DFT (r2SCAN) predicts that rhombohedral SrPdGa$_{2}$ [R-3m, No. 166] has a width of the photon-energy range with hyperbolic dispersion of 0.25 eV and an interband ε$_{2}$ averaged over 800–2500 nm of 22.
DFT (r2SCAN) gives rhombohedral Sc$_{3}$Ni$_{8}$Al [R3m, No. 160] a width of the photon-energy range with hyperbolic dispersion of 0.00 eV and an interband ε$_{2}$ averaged over 800–2500 nm of 48.
r2SCAN+rVV10 predicts that orthorhombic Rb$_{2}$MgTlSb$_{2}$ [Ibam, No. 72] has a width of the photon-energy range with hyperbolic dispersion of 0.42 eV and an interband ε$_{2}$ averaged over 800–2500 nm of 3.6.
DFT (r2SCAN) gives rhombohedral Zr$_{2}$MnFe$_{3}$ [R-3m, No. 166] a width of the photon-energy range with hyperbolic dispersion of 0.00 eV and an interband ε$_{2}$ averaged over 800–2500 nm of 40.
DFT (r2SCAN) gives CaCu2ZnAl [Imm2] a width of the photon-energy range with hyperbolic dispersion of 0.00 eV and an interband ε$_{2}$ averaged over 800–2500 nm of 34.
DFT (r2SCAN) gives monoclinic Ca$_{2}$Pd$_{2}$In$_{3}$ [C2/m, No. 12] a width of the photon-energy range with hyperbolic dispersion of 0.00 eV and an interband ε$_{2}$ averaged over 800–2500 nm of 38.
DFT (r2SCAN) gives orthorhombic Mg$_{3}$Pd$_{2}$Ga$_{9}$ [Immm, No. 71] a width of the photon-energy range with hyperbolic dispersion of 0.00 eV and an interband ε$_{2}$ averaged over 800–2500 nm of 45.
DFT (r2SCAN) predicts that orthorhombic SrNiSn$_{3}$ [Pmn2$_{1}$, No. 31] has a width of the photon-energy range with hyperbolic dispersion of 0.00 eV and an interband ε$_{2}$ averaged over 800–2500 nm of 43.
DFT (r2SCAN) gives monoclinic YAg$_{5}$ [C2/m, No. 12] a width of the photon-energy range with hyperbolic dispersion of 0.00 eV and an interband ε$_{2}$ averaged over 800–2500 nm of 32.
DFT (r2SCAN) gives orthorhombic Mg$_{3}$Ag$_{3}$Zn$_{2}$ [Immm, No. 71] a width of the photon-energy range with hyperbolic dispersion of 0.00 eV and an interband ε$_{2}$ averaged over 800–2500 nm of 23.
DFT (r2SCAN) predicts that rhombohedral Sc$_{2}$IrAl$_{3}$ [R-3m, No. 166] has a width of the photon-energy range with hyperbolic dispersion of 0.00 eV and an interband ε$_{2}$ averaged over 800–2500 nm of 38.
DFT (r2SCAN) predicts that orthorhombic Sc$_{6}$Ni$_{5}$Ru [Cmmm, No. 65] has a width of the photon-energy range with hyperbolic dispersion of 0.00 eV and an interband ε$_{2}$ averaged over 800–2500 nm of 24.
DFT (r2SCAN) predicts that V2GeN [P63/mmc] has a width of the photon-energy range with hyperbolic dispersion of 0.00 eV and an interband ε$_{2}$ averaged over 800–2500 nm of 49.
DFT (r2SCAN) predicts that tetragonal Ba$_{2}$Zn$_{7}$Ga [P-4m2, No. 115] has a width of the photon-energy range with hyperbolic dispersion of 0.00 eV and an interband ε$_{2}$ averaged over 800–2500 nm of 34.
DFT (r2SCAN) predicts that tetragonal TiTa$_{5}$Nb$_{2}$ [I4/mmm, No. 139] has a width of the photon-energy range with hyperbolic dispersion of 0.00 eV and an interband ε$_{2}$ averaged over 800–2500 nm of 21.
DFT (r2SCAN) predicts that orthorhombic SrAg$_{5}$In$_{2}$ [Immm, No. 71] has a width of the photon-energy range with hyperbolic dispersion of 0.00 eV and an interband ε$_{2}$ averaged over 800–2500 nm of 36.
DFT (r2SCAN) predicts that Mg2Ag3 [C2/m] has a width of the photon-energy range with hyperbolic dispersion of 0.00 eV and an interband ε$_{2}$ averaged over 800–2500 nm of 28.
DFT (r2SCAN) gives rhombohedral SrMgPdCu [R3m, No. 160] a width of the photon-energy range with hyperbolic dispersion of 0.00 eV and an interband ε$_{2}$ averaged over 800–2500 nm of 32.
DFT (r2SCAN) gives trigonal Ba$_{2}$InSn$_{6}$ [P-3m1, No. 164] a width of the photon-energy range with hyperbolic dispersion of 0.00 eV and an interband ε$_{2}$ averaged over 800–2500 nm of 40.
DFT (r2SCAN) predicts that rhombohedral Sc$_{3}$TiNi$_{8}$ [R3m, No. 160] has a width of the photon-energy range with hyperbolic dispersion of 0.00 eV and an interband ε$_{2}$ averaged over 800–2500 nm of 61.
DFT (r2SCAN) gives orthorhombic Y$_{2}$Al$_{3}$ [Cmce, No. 64] a width of the photon-energy range with hyperbolic dispersion of 0.00 eV and an interband ε$_{2}$ averaged over 800–2500 nm of 31.
DFT (r2SCAN) gives tetragonal Au$_{6}$ZnSb [P4/mmm, No. 123] a width of the photon-energy range with hyperbolic dispersion of 0.00 eV and an interband ε$_{2}$ averaged over 800–2500 nm of 50.
DFT (r2SCAN) predicts that orthorhombic HfNb$_{3}$ [Immm, No. 71] has a width of the photon-energy range with hyperbolic dispersion of 0.00 eV and an interband ε$_{2}$ averaged over 800–2500 nm of 49.
DFT (r2SCAN) predicts that hexagonal Pd$_{2}$AuZn$_{6}$ [P-62m, No. 189] has a width of the photon-energy range with hyperbolic dispersion of 0.00 eV and an interband ε$_{2}$ averaged over 800–2500 nm of 42.
DFT (r2SCAN) gives Ca2ScPt7Si3 [I-4m2] a width of the photon-energy range with hyperbolic dispersion of 0.00 eV and an interband ε$_{2}$ averaged over 800–2500 nm of 37.
DFT (r2SCAN) gives orthorhombic TaNb$_{5}$Mo$_{6}$ [Immm, No. 71] a width of the photon-energy range with hyperbolic dispersion of 0.00 eV and an interband ε$_{2}$ averaged over 800–2500 nm of 31.
DFT (r2SCAN) gives tetragonal BaNiCuGe$_{2}$ [I-4m2, No. 119] a width of the photon-energy range with hyperbolic dispersion of 0.00 eV and an interband ε$_{2}$ averaged over 800–2500 nm of 20.
DFT (r2SCAN) gives hexagonal NaIr$_{3}$B$_{2}$ [P6/mmm, No. 191] a width of the photon-energy range with hyperbolic dispersion of 0.00 eV and an interband ε$_{2}$ averaged over 800–2500 nm of 23.
r2SCAN+rVV10 gives monoclinic AuAlBr$_{5}$ [C2/c, No. 15] a width of the photon-energy range with hyperbolic dispersion of 1.21 eV and an interband ε$_{2}$ averaged over 800–2500 nm of 0.53.
DFT (r2SCAN) gives hexagonal BaPt$_{4}$Ga$_{6}$ [P-6m2, No. 187] a width of the photon-energy range with hyperbolic dispersion of 0.00 eV and an interband ε$_{2}$ averaged over 800–2500 nm of 54.
DFT (r2SCAN) predicts that Cu5As [Cmmm] has a width of the photon-energy range with hyperbolic dispersion of 0.00 eV and an interband ε$_{2}$ averaged over 800–2500 nm of 27.
DFT (r2SCAN) predicts that Ni2RhGe [Fmmm] has a width of the photon-energy range with hyperbolic dispersion of 0.00 eV and an interband ε$_{2}$ averaged over 800–2500 nm of 48.